Simulation summary

Crystal; Symmetry; System; Method; Remark; Result
Sc₂Cr₂O₇; C2/m, No. 12; -; r2SCAN+U; -; "bulk over shear modulus 2.81; longitudinal sound speed 7.91 km/s; transverse sound speed 3.89 km/s; mean sound speed 4.37 km/s; Debye temperature 560 K; minimum lattice thermal conductivity 1.6 W/(m K)"
GaAl₂B₂₈; P1, No. 1; -; DFT (r2SCAN); -; bulk modulus 184 GPa
YScCS; P63mc; -; r2SCAN shifted to the HSE06 gap; -; "calculated onset above band gap 0.60 eV; onset of direct absorption at 10 per μm 1.37 eV; direct absorption at 589 nm 19 per μm; efficiency of an ideal solar cell 0.5 μm thick by direct absorption 11.6 %"
LaPd₂In; P6₃/mmc, No. 194; -; DFT (r2SCAN); -; phonon-limited resistivity at 300 K 20.0 μΩ cm
CdAl₄O₇; C2/c, No. 15; -; r2SCAN shifted to the HSE06 gap; -; "refractive index at long wavelengths 1.65; electronic permittivity 2.72; refractive index at 589 nm 1.67; birefringence at long wavelengths 0.025; birefringence at 589 nm 0.027; Abbe number 56"
K2Dy2USe6; C2/m; -; r2SCAN+rVV10; -; net moment without 4f moments 0.00 μB per formula unit
β-U₂N₃; -; -; DFT (r2SCAN); metallic, and in good metals electrons carry most of the heat; "bulk over shear modulus 2.05; longitudinal sound speed 5.14 km/s; transverse sound speed 2.80 km/s; mean sound speed 3.12 km/s; Debye temperature 388 K; minimum lattice thermal conductivity 1.0 W/(m K)"
amorphous 54.8TiO₂–37.6SiO₂–7.5Ta₂O₅ (mol%); -; -; r2SCAN+rVV10; a learned potential made the glass; "harmonic heat capacity (500 K) 0.694 J/(g K); harmonic heat capacity (600 K) 0.728 J/(g K)"
Ba₃As₄; Fdd2, No. 43; -; r2SCAN+rVV10; -; non-polar reference's energy above the crystal 222 meV/atom
SrPt₃Ge₂; P6₃/mmc, No. 194; -; DFT (r2SCAN); -; "mean Bader charge (Sr) 1.45 e; mean Bader charge (Pt) -0.73 e; mean Bader charge (Ge) 0.36 e"
SrMgAu₂Ge₂; P-3m1, No. 164; -; DFT (r2SCAN); -; "interband ε2 (3 eV) 14; interband ε2 (5 eV) 5.7"
Zr₃Ni₄Al₂; C2/m, No. 12; -; DFT (r2SCAN); -; bulk modulus 144 GPa
NaTlSe; Pnma, No. 62; -; r2SCAN+rVV10; -; "electron mass (along c) 0.32 m_e; electron mass (along a) 0.46 m_e; electron mass (along b) 0.60 m_e"
Hf₅Fe₄Zn; P4/mmm, No. 123; -; r2SCAN+SOC; -; "magnetic anisotropy constant 1.81 MJ/m³; magnetic anisotropy energy 0.45 meV per magnetic atom"
Ga3B2As5; Imm2; -; rVV10; -; calculated smallest direct gap 0.661 eV
ordered In₀.₇₅Al₀.₂₅N; Pmn2₁, No. 31; neutral v_N defect (site 1 of 4), 32-site supercell; hybrid DFT (HSE06); -; calculated gap between filled and empty levels 0.000 eV
MgPbSe₂; P-1, No. 2; neutral v_Se defect (next to 3 Mg and 3 Pb), 32-site supercell; SCAN0; -; calculated gap between filled and empty levels 1.067 eV
cubic ZnS(100) covered by tetragonal TaP(001); -; -; r2SCAN+rVV10; -; shortest distance across 2.37 Å
Ga substituting for Si at the TiSi(111)/Si(001) interface; -; 1.12×10¹⁴ cm⁻²; DFT (r2SCAN); "an idealized interface; this method failed its lab check"; "electron barrier 0.41 eV; hole barrier 0.37 eV"
ordered Hf₀.₅Zr₀.₅S₂; C2/m, No. 12; -; r2SCAN+rVV10; -; bulk modulus 37 GPa
Zr₄CO₃; P2/m, No. 10; -; MACE-MPA-0 (machine-learned potential); doubtful: it relaxed to a cell whose proportions differ from the given one's by over 8%; energy of formation -2.12 eV/atom
Ti₃Nb₂Al₂C₃; R-3m, No. 166; neutral Nb_Al defect, 40 atoms per supercell, pure elements as reference; DFT (r2SCAN); -; defect formation energy 1.61 eV
4M-YSeF; -; Zr_Y defect, 2e site (0.54, 0.25, 0.37); r2SCAN with HSE06 band edges; -; emission width at 300 K (hole capture at charge 0) 0.35 eV
Ba₂Mg₄Sn₃Sb; P-4m2, No. 115; -; DFT (r2SCAN); -; "plasma frequency 4.08 eV; rms Fermi velocity 10.2 ×10⁵ m/s; resistivity times mean free path 34.5 ×10⁻¹⁶ Ω m²; lowest plasma frequency 0.43 eV; highest plasma frequency 4.99 eV; resistivity times mean free path along best axis 23.1 ×10⁻¹⁶ Ω m²"
Ti2Ru3As2; R3m; 99Ru Mössbauer spectrum; DFT (r2SCAN); -; mean isomer shift against Ru metal -0.47 mm/s
Rb₂KYF₆; P2₁/c, No. 14; -; DFT (r2SCAN); -; volume 19.7 Å³/atom
Li₃Ni₂OsO₆; C2/m, No. 12; -; r2SCAN+U; -; distance to the next valence band of its spin 0.00 eV
double perovskite La₂CoIrO₆; -; -; r2SCAN+U; -; "field gradient Vzz (La) -8.05 ×10²¹ V/m²; field gradient's asymmetry (La) 0.89; quadrupole coupling size (La) 40.1 MHz; highest NQR line (La) 7.87 MHz; field gradient Vzz (Co) 9.85 ×10²¹ V/m²; field gradient's asymmetry (Co) 0.10"
In₃BNAs₃; Cm, No. 8; -; DFT-PBEsol; -; density of states within about 0.2 eV of the Fermi level 0.195 states/eV per atom
FeRhPt₄; P-1, No. 2; -; DFT (r2SCAN); -; "site moments (Fe) 3.50 μB; site moments (Rh) 1.09 μB"
Mg₂SnZnO₄; P2/m, No. 10; at p = 16 GPa; SOGGA; -; "onset of strong absorption (10 per μm) 1.240 eV; reflectance at 589 nm 21.52 %; refractive index at 589 nm 2.294; extinction coefficient at 589 nm 0.918; refractive index at 193 nm 2.025; extinction coefficient at 193 nm 1.091"
Ti₃Nb₂Mn₅; C2/m, No. 12; -; DFT (r2SCAN); -; "density 6.65 g/cm³; cohesive energy 4.37 eV/atom; states at Fermi level 0.77 per eV per atom"